Simulation summary

Zr3SnB (Cmcm) by r²SCAN (remark: metallic, and in good metals electrons carry most of the heat) -> K/G 1.59, longitudinal sound velocity 5.75 km/s, transverse speed of sound 3.36 km/s, mean acoustic wave velocity 3.73 km/s, Θ_D 410 K, amorphous limit of the lattice thermal conductivity 0.95 W/(m·K)
Y4Ir3Ag (R-3m) by r²SCAN (remark: metallic, and in good metals electrons carry most of the heat) -> K/G 2.77, longitudinal sound velocity 4.13 km/s, transverse speed of sound 2.04 km/s, mean acoustic wave velocity 2.29 km/s, Θ_D 248 K, amorphous limit of the lattice thermal conductivity 0.61 W/(m·K)
Sc4Rh3Au (Pmmm) by r²SCAN (remark: metallic, and in good metals electrons carry most of the heat) -> K/G 3.52, longitudinal sound velocity 4.84 km/s, transverse speed of sound 2.20 km/s, mean acoustic wave velocity 2.48 km/s, Θ_D 285 K, amorphous limit of the lattice thermal conductivity 0.77 W/(m·K)
Sr3In2F12 (P4/mbm) by r²SCAN -> K/G 3.26, longitudinal sound velocity 4.45 km/s, transverse speed of sound 2.08 km/s, mean acoustic wave velocity 2.34 km/s, Θ_D 294 K, amorphous limit of the lattice thermal conductivity 0.85 W/(m·K)
C9H13EuN4O9 (P-1) by r2SCAN+rVV10 -> K/G 1.89, longitudinal sound velocity 4.79 km/s, transverse speed of sound 2.67 km/s, mean acoustic wave velocity 2.97 km/s, Θ_D 428 K, amorphous limit of the lattice thermal conductivity 1.3 W/(m·K)
ordered CdTe0.2S0.8 (R3m) by r2SCAN+rVV10 -> K/G 3.74, longitudinal sound velocity 3.91 km/s, transverse speed of sound 1.74 km/s, mean acoustic wave velocity 1.96 km/s, Θ_D 195 K, amorphous limit of the lattice thermal conductivity 0.46 W/(m·K)
Ba3LaNb2O9 (P-3m1) by r²SCAN (remark: metallic, and in good metals electrons carry most of the heat) -> K/G 2.09, longitudinal sound velocity 5.80 km/s, transverse speed of sound 3.13 km/s, mean acoustic wave velocity 3.50 km/s, Θ_D 417 K, amorphous limit of the lattice thermal conductivity 1.1 W/(m·K)
CaNi5Ge3 (P4/mbm) by r²SCAN (remark: metallic, and in good metals electrons carry most of the heat) -> K/G 2.22, longitudinal sound velocity 5.25 km/s, transverse speed of sound 2.79 km/s, mean acoustic wave velocity 3.11 km/s, Θ_D 385 K, amorphous limit of the lattice thermal conductivity 1.0 W/(m·K)